Computed values

r2SCAN+rVV10 predicts that amorphous hafnium aluminum silicon oxide (Hf₀.₃₈Al₀.₃₄Si₀.₂₈O₁.₈₃) (remark: a learned potential made the glass) has a density (d) of 5.404 g/cc, a Young's modulus E of 110.971 GPa, an average cation coordination of 4.995, a bond length averaged over all bonds of 1.902 Å and a formation energy per atom of -3.310 eV atom⁻¹.
DFT (r2SCAN) gives Bi₂₅GaO₃₉ in P1, triclinic a mean Bi Bader volume of 20.2 Å³, a mean Ga Bader volume of 8.7 Å³ and a mean O Bader volume of 14.3 Å³.
hybrid DFT (HSE06) predicts that Cu₄Ni in I4/m, tetragonal has a density of states within about 0.4 eV of the Fermi energy of 0.308 states/eV per atom.
r2SCAN with HSE06's shift gives amorphous aluminum hafnium silicon oxide (Al₀.₄₆Hf₀.₃₅Si₀.₁₉O₁.₇₇) (remark: a learned potential made the glass) a theoretical E_Tauc of 6.015 eV and a refractive index at 633 nm of 1.790.
hybrid DFT (HSE06) predicts that Li replacing Ca (LiCa) in Au₂CaO₄ in I4₁/a, tetragonal (remark: further charges may be stable) has a (0/−1) CTL above the VBM of 0.71 eV and a (0/−1) CTL below the CBM of 2.64 eV.
hybrid DFT (HSE06) predicts that Ca2ScCrO6 in P21/c has an ε_∞ of 5.66, a refractive index n of 2.38, a birefringence magnitude of 0.058, an optical reflectivity at photon energies below E_g of 0.167 and an electronic part of the polarisability (α_el) of 16.4 Å³ per formula unit.
r2SCAN+rVV10 gives P₃Ru in C2/c, monoclinic a net magnetization of 0.0 Bohr magnetons per atom.
r2SCAN+U predicts that F₂LiNiO in P2₁/c, monoclinic has an electron effective mass for density of states calculations of 5.1 m_e, an effective conduction band density of states (300 K) of 2.9e+20 cm⁻³, an energy difference from the first conduction band to the next with the same spin of 0.08 eV, a hole effective mass m_h* of 6.5 m_e, a valence band DOS mass of 9.5 m_e and a VB effective density of states at 300 K of 7.3e+20 cm⁻³.
r2SCAN+rVV10 gives the (010) BaS₄Sn₃ surface in P2₁/c, monoclinic a surface IP of 4.1 eV.
DFT (r2SCAN) gives RhCoRu2Ni2 in Cm (at 8 GPa) (remark: doubtful) a cell volume per atom of 12 Å³/atom.
DFT (r2SCAN) gives C₄SbTi₆ in Cmcm, orthorhombic a Ti–C nearest-neighbor distance of 2.05 Å and a Ti–Sb nearest-neighbor distance of 2.70 Å.
DFT (r2SCAN) gives Hf₄MnZn₃ in P4/mmm, tetragonal a λ_dip (reflectance) of 480 nm and a reflectivity at the dip wavelength of 50 %.
DFT (r2SCAN) gives Ca12Zn6Al in Im-3 a plasma energy of 2.29 eV, a Fermi velocity v_F (rms) of 3.72 ×10⁵ m/s and a product of resistivity and mean free path of 37.5 ×10⁻¹⁶ Ω m².
DFT (r2SCAN) gives thio-LISICON GeLi₄S₄ a gravimetric heat capacity at constant volume (298 K) of 0.849 kJ/(kg K).
DD-RSH-CAM+SOC gives NiO₆SrTe in P312, trigonal (under biaxial strain of +2.4% in the (0001) plane) a theoretical E_g^dir of 4.546 eV.
hybrid DFT (HSE06) predicts that C₂CuRb in P4₂/mmc, tetragonal has an elastic stiffness constant C33 of 17.69 GPa, an elastic stiffness constant C44 of 3.36 GPa and a Poisson's ratio (Voigt–Reuss–Hill average) of 0.298.
DFT (r2SCAN) predicts that cubic Mg₂Sn has a mean Mg Bader volume of 8.2 Å³ and a mean Sn Bader volume of 60.9 Å³.
hybrid DFT (HSE06) predicts that the (130) InLiO₈W₂ surface in C2/c, monoclinic (terminated by O (out of LiO), with half a layer of O, half a layer of In₂W₂O₂, O, half a layer of O, O, O, Li (out of LiO) and WO beneath, from the bulk band edges) has a surface electron affinity χ of 4.8 eV.
DFT (r2SCAN) predicts that ZrPtSi2 in Cmcm has an Im ε_inter at ħω = 3 eV of 14 and an Im ε_inter at ħω = 5 eV of 9.6.
hybrid DFT (HSE06) gives the inner-shell 1s electrons of O atoms in orthorhombic Al₂Mo₃O₁₂ a core-level-to-VBM binding energy difference of 526.97 eV.
r2SCAN+rVV10 gives Tl3La2CeS6 in C2/m a V_zz(La) of 5.78 ×10²¹ V/m², an asymmetry parameter of the electric field gradient at La of 0.03, an absolute value of the nuclear quadrupole coupling constant of lanthanum of 28.8 MHz and a highest nuclear quadrupole resonance frequency of lanthanum of 6.17 MHz.
r2SCAN+rVV10 gives amorphous silicon calcium zirconium oxide (Si₀.₅₈Ca₀.₃₃Zr₀.₀₉O₁.₆₇) (remark: a learned potential made the glass) a mass per unit volume of 2.97 g/cc.
r2SCAN+rVV10 with HSE06 band edges predicts that an As interstitial (Asᵢ) in As₂GeK₂ in Ibam, orthorhombic (under the most favorable growth conditions for the defect) has an E_f(q = +3, E_F = E_VBM) of 1.73 eV, an E_f(q = +2, E_F = E_VBM) of 1.25 eV, an E_f(q = +1, E_F = E_VBM) of 0.90 eV, an E_f(q = 0, E_F = E_VBM) of 1.05 eV and an E_f(q = -1, E_F = E_VBM) of 1.91 eV.
PBEsol+DMFT gives Hf3FeRh2 in P4/mmm a theoretical band gap E_g of 0.0 eV.
hybrid DFT (HSE06) gives Nb₃Si₄Y₂ in Pnma, orthorhombic a theoretical band gap E_g of 0.0 eV.
r2SCAN+rVV10 gives KSbZn in P6₃/mmc, hexagonal (at T = 300 K) a cubic-to-harmonic force ratio in percent at classical thermal displacements of 22, a four-phonon percentage of the total scattering rate of heat-carrying phonons of 17 and a Wigner coherence term as a percentage of total κ_L of 2.
r2SCAN+rVV10 gives BiNa₃Pu₂Se₆ in C2/m, monoclinic a theoretical band gap E_g of 0.8 eV.
DFT (r2SCAN) predicts that C₃Cr₂Mo₄Zn₃ in C2/c, monoclinic has a net magnetization of 0.3 Bohr magnetons per atom.
DFT-PBEsol predicts that La2FeAlO6 in I4/m (-1.5% biaxial strain in the (001) plane) (remark: not the ground state) has a lowest zone-center optical phonon frequency (negative if imaginary) of -29.31 cm⁻¹.
r2SCAN shifted to the HSE06 gap gives AsBiCuO₅ in P1̄, triclinic a refractive index n for 589 nm light polarised at 15° to the c axis of 1.94, a refractive index at 589 nm in a direction 51° from the b axis of 2.00 and a refractive index at 589 nm in a direction 23° from the a axis of 2.03.
DFT-PBEsol predicts that BeCdSe₂ in I4̄2d, tetragonal has a conduction-band effective mass of 0.16 m_e.
DFT (r2SCAN) gives CrMn₃ in P4/mmm, tetragonal a spontaneous magnetization of 0.091 T and a Fermi-level spin polarization of -3 %.